{"compound": "Mn3AsPo2", "space_group": "P6_3/mmc", "method": "r2SCAN", "cell volume per atom [Å³/atom]": 24}
{"compound": "BaI2", "space_group": "Fm-3m", "method": "HSE06", "computed smallest direct gap [eV]": 4.51}
{"compound": "Sn2Ge2S3Se", "space_group": "Cm", "method": "PET-OMat-S (machine-learned potential)", "remark": "without LO-TO splitting", "highest optical phonon frequency at Γ [cm^-1]": 235}
{"compound": "InTa3O9 (indium tantalum oxide)", "space_group": "P2_1/m", "method": "r2SCAN", "hydrostatic bulk modulus [GPa]": 120}
{"compound": "Cu2HfSSe2", "space_group": "C2/m", "method": "r2SCAN", "E_f [eV atom⁻¹]": -0.9}
{"compound": "Rb4BeO3", "space_group": "P-1", "method": "r2SCAN", "splitting of the top two valence bands [eV]": 0.01}
{"compound": "GdSc2ZnN (gadolinium scandium zinc nitride)", "space_group": "P4/mmm", "system": "at a pressure of 2.5 GPa", "method": "HSE06", "total magnetic moment per atom [μB/atom]": 1.5}
{"compound": "Sr2Ni3CuGe2 (strontium nickel copper germanide)", "space_group": "P3m1", "method": "r2SCAN", "dNN(Ni–Ge) [Å]": 2.38, "dNN(Cu–Ge) [Å]": 2.44, "dNN(Sr–Ni) [Å]": 2.91}
{"compound": "RaRhF6", "space_group": "R-3m", "method": "r2SCAN", "in-plane (ab) hole effective mass [m_e]": 7.8, "hole mass parallel to the c-axis [m_e]": 11}
{"compound": "W-Ir-Pt compound W2IrPt", "space_group": "Pmmm", "method": "r²SCAN+SOC", "E_f [eV atom⁻¹]": -0.2}
{"compound": "Na2S4O6·2H2O", "space_group": "C2", "method": "r2SCAN", "hole mass parallel to the c-axis [m_e]": 0.88, "hole eff. mass (b direction) [m_e]": 26}
{"compound": "BaFe2C2 (barium iron carbide)", "space_group": "I4/mmm", "method": "r2SCAN", "remark": "metallic, and in good metals electrons carry most of the heat", "B/G ratio": 1.55, "P-wave velocity VP [km/s]": 5.35, "shear wave velocity [km/s]": 3.15, "vm [km/s]": 3.49, "θ_Debye [K]": 430, "minimal lattice thermal conductivity (k_min) [W m⁻¹ K⁻¹]": 1.1}
{"compound": "YGdSe2F2", "space_group": "P4mm", "method": "r2SCAN", "energy separation to the next valence band of the same spin [eV]": 0.00}
{"compound": "Al2B2P3Sb", "space_group": "R3m", "method": "PBEsol", "single-crystal elastic constant C13 [GPa]": 49.06, "single-crystal elastic constant C33 [GPa]": 236.0, "single-crystal elastic constant C44 [GPa]": 48.48, "νH": 0.248, "Vickers hardness predicted by an empirical model [GPa]": 9.062, "polycrystalline longitudinal elastic wave velocity vl [km/s]": 7.237}
{"compound": "Ca-Y-Pd compound CaY3Pd12", "space_group": "P4/mmm", "method": "r2SCAN", "cell volume per atom [Å³/atom]": 17}
{"compound": "Ca3Hf2O7", "space_group": "I4/mmm", "method": "PBEsol", "lowest optical phonon frequency at Γ (imaginary shown as negative) [cm^-1]": -151.4, "average high-frequency dielectric constant": 4.323, "n_avg (long-wavelength limit, mean over directions)": 2.079, "optical anisotropy Δn (ne − no)": 0.031}
{"compound": "Ca3Cu2Zn2P4", "space_group": "P-3m1", "system": "(01-13) surface, ending in Zn over P, from the bulk band edges", "method": "r2SCAN", "surface electron affinity (EA) [eV]": 3.0}
{"compound": "Nb3SnH2", "space_group": "Ama2", "method": "r2SCAN", "average Bader volume of Nb [Å3]": 15.9, "average Bader volume of Sn [Å3]": 22.8, "average Bader volume of H [Å3]": 4.7}
{"compound": "YScO3", "space_group": "R3c", "experimental value": "YScO3 (perovskite, Pnma): density 4.931 g/cm³ (from unit-cell volume)", "method": "r2SCAN", "ρ_calc [g/cm³]": 4.71, "decomposition energy ΔEd (compound minus competing phases) [meV atom⁻¹]": 36, "cohesive energy per atom [eV atom⁻¹]": 7.17}
{"compound": "W2Co3Pt4", "space_group": "C2/m", "method": "r2SCAN", "volume scaling exponent of the magnetic moment": 1.71, "hydrostatic bulk modulus [GPa]": 263}
{"compound": "Ag2Ga2SeS3", "space_group": "C2", "system": "N on S's site, site 2b at 0 0.27 0.5", "method": "r²SCAN with HSE06 band edges", "remark": "further charges may be stable", "number of unpaired electrons in the 0 charge state": 1, "number of unpaired electrons in the -1 charge state": 0.00}
{"compound": "tetragonal double perovskite TaYBa2O6", "system": "N atom occupying an O lattice site, on the 4e position, fractional coordinates 0, 0, 0.26", "method": "r²SCAN with HSE06 band edges", "PL FWHM (300 K, electron capture, initial charge 0) [eV]": 0.69}
{"compound": "orthorhombic PtSi(011) deposited on tetragonal BaWO4(101)", "method": "r²SCAN+rVV10", "remark": "this method failed a lab check: work of separation", "work per unit area to separate the interface into two free surfaces [J/m^2]": 0.68}
{"compound": "delafossite AgInO2", "space_group": "R-3m", "system": "Ag vacancy, in equilibrium with the phases into which the crystal would decompose", "method": "r²SCAN with HSE06 band edges", "defect formation energy at the valence band maximum (q = 0) [eV]": 2.45, "defect formation energy at the valence band maximum (q = -1) [eV]": 2.54}
{"compound": "AlHf4N3 (aluminum hafnium nitride)", "space_group": "P6_3/mmc", "system": "Be interstitial", "method": "r2SCAN", "binding energy Eb of one inserted Be atom [eV]": -0.27, "lattice volume expansion due to a single beryllium interstitial [Å3]": 2.0, "M_tot(host cell + one Be atom) − M_tot(host cell) [μ_B]": 0.00}
{"compound": "MnNbF6 (manganese niobium fluoride)", "space_group": "Fm-3m", "method": "r²SCAN+U", "unsigned quadrupole coupling constant (QCC) of Nb [MHz]": 94.3, "highest zero-field quadrupole resonance frequency of the Nb nuclei [MHz]": 15.7, "Vzz(F) [×10²¹ V/m²]": 9.07, "EFG asymmetry parameter η at the F site": 0.53}
{"compound": "monoclinic HfO2", "space_group": "P2_1/c", "system": "Sc atom occupying a Hf lattice site paired with a N atom occupying an O lattice site", "method": "HSE06", "E_bind (positive = bound) for (N(O)-Sc(Hf)) (q = +1) formed from N(O) (q = +2) + Sc(Hf) (q = -1) [eV]": 0.85, "E_bind (positive = bound) for (N(O)-Sc(Hf)) (q = -2) formed from N(O) (q = -1) + Sc(Hf) (q = -1) [eV]": -0.39}
{"compound": "La2Se2S(010) surface", "space_group": "Cmc2_1", "system": "Se termination above La, from the bulk band edges", "method": "r²SCAN+rVV10", "surface ionization potential (IP) [eV]": 5.9}
{"compound": "Sc-Al compound Sc2Al", "space_group": "I4/mmm", "method": "r2SCAN", "ħω_p [eV]": 3.53, "rms Fermi velocity ⟨v_F²⟩^(1/2) [×10⁵ m/s]": 3.28, "resistivity–mean free path product (ρλ) [×10⁻¹⁶ Ω m²]": 14.1, "ħω_p,min [eV]": 3.20, "maximum plasma frequency [eV]": 3.68, "ρλ product along the best axis [×10⁻¹⁶ Ω m²]": 13.2}
{"compound": "La2Pt8Si (lanthanum platinum silicide)", "space_group": "Amm2", "method": "r2SCAN", "imaginary part of the interband dielectric function at 0.5 eV": 54, "imaginary part of the interband dielectric function at 0.75 eV": 42, "imaginary part of the interband dielectric function at 1 eV": 40, "imaginary part of the interband dielectric function at 1.25 eV": 39, "imaginary part of the interband dielectric function at 1.5 eV": 34, "imaginary part of the interband dielectric function at 2 eV": 24}
{"compound": "Th-Fe-Al compound ThFe2Al10", "space_group": "Cmcm", "method": "r2SCAN", "E_f [eV atom⁻¹]": -0.3}
{"compound": "Y-Sc-Ni compound Y2ScNi9", "space_group": "R-3m", "method": "PBEsol", "average DOS within approximately ±0.4 eV of the Fermi level [states/eV per atom]": 0.998, "spin polarisation in the vicinity of the Fermi level [%]": -4.82, "maximum atom-resolved spin moment [μ_B]": 0.071}